{"formula": "KAsF4", "sg": "Pmn21", "xc": "PBEsol", "unit cell volume [Å³]": 174.4, "number of formula units Z": 2}
{"formula": "silicon ditelluride (SiTe2)", "sg": "C2/c", "xc": "PET-OMat-S+D3(BJ) (machine-learned potential)", "cell volume V (12 atoms) [Å³]": 391.9, "volume per atom [Å³]": 32.66}
{"formula": "ZrPd2", "sg": "Fmmm", "xc": "r2SCAN", "volume of the unit cell [Å³]": 206.0, "number of formula units Z": 4}
{"formula": "K4LiCuAsBi", "sg": "Cm", "xc": "r2SCAN", "cell volume (16 atoms) [Å³]": 514.5}
{"formula": "In5PSb4", "sg": "R3m", "xc": "PW91", "cell volume V (hexagonal axes) [Å³]": 1044, "number of atoms in the cell": 30}
{"formula": "ZnSe", "sg": "P42/mnm", "xc": "r2SCAN", "cell volume (8 atoms) [Å³]": 191.2, "volume per atom [Å³]": 23.90}
{"formula": "HgTeSeS", "sg": "C2/m", "xc": "r2SCAN+D3(BJ)", "unit cell volume [Å³]": 419.3, "number of atoms in the cell": 16, "volume per atom [Å³]": 26.21}
{"formula": "zinc-blende cadmium(II) telluride", "sg": "F-43m", "xc": "WC", "volume of the conventional unit cell (Z = 4) [Å³]": 275.5}
{"formula": "BST 50/50 (BaSrTi2O6)", "sg": "R3m", "xc": "rigid-ion Morse (force field)", "remark": "doubtful", "cell volume V (hexagonal axes) [Å³]": 373.9, "number of atoms in the cell": 30}
{"formula": "CsAuBr2I", "sg": "I4/mmm", "xc": "PBEsol", "unit cell volume [Å³]": 705.2, "number of formula units Z": 4, "volume per atom [Å³]": 35.26}
{"formula": "Zr4AuSnC2", "sg": "P-6m2", "xc": "r2SCAN+D3(BJ)+SOC", "unit cell volume (Z = 1) [Å³]": 138.2}
{"formula": "BaAu5", "sg": "P6/mmm", "xc": "LDA", "cell volume (Z = 1) [Å³]": 124.7, "volume per atom [Å³]": 20.79}
{"formula": "Sn3Si4C3", "sg": "R3m", "xc": "r2SCAN", "unit cell volume (hexagonal axes, Z = 3) [Å³]": 538.2}
{"formula": "Cs4MgGe3Cl12", "sg": "R3m", "xc": "r2SCAN+rVV10", "conventional cell volume (hexagonal axes) [Å³]": 1736, "number of formula units Z": 3, "volume per atom [Å³]": 28.93}
{"formula": "KLaNb2O6", "sg": "P4/mmm", "xc": "PBE", "cell volume V (10 atoms) [Å³]": 133.5, "volume per atom [Å³]": 13.35}
{"formula": "BaRh3Cu2", "sg": "P6/mmm", "xc": "r2SCAN", "unit cell volume (6 atoms) [Å³]": 104.1, "volume per atom [Å³]": 17.35}
{"formula": "LaCo2As2", "sg": "I4/mmm", "xc": "r2SCAN", "cell volume V (Z = 2) [Å³]": 172.5, "volume per atom [Å³]": 17.25}
{"formula": "chalcopyrite CGSe", "sg": "I-42d", "xc": "r2SCANh", "volume of the conventional unit cell (Z = 4) [Å³]": 348.2}
{"formula": "Co3Al2Si3O12", "sg": "Ia-3d", "xc": "r2SCAN", "volume of the conventional unit cell (160 atoms) [Å³]": 1498}
{"formula": "Na3Ca3OsO8", "sg": "R-3m", "xc": "r2SCAN", "unit cell volume (hexagonal axes, Z = 3) [Å³]": 630.9, "volume per atom [Å³]": 14.02}
{"formula": "Co4Pt3Mn2", "sg": "C2/m", "xc": "r2SCAN", "cell volume (18 atoms) [Å³]": 240.5}
{"formula": "Ga5P4Sb", "sg": "Cm", "xc": "PBEsol", "unit-cell volume [Å³]": 431.3, "number of formula units Z": 2}
{"formula": "Sc2TiPd4SbTe3", "sg": "P-42m", "xc": "r2SCAN", "unit cell volume (11 atoms) [Å³]": 251.0, "volume per atom [Å³]": 22.82}
{"formula": "δ-iron monoselenide", "xc": "PBE", "unit cell volume (4 atoms) [Å³]": 63.67}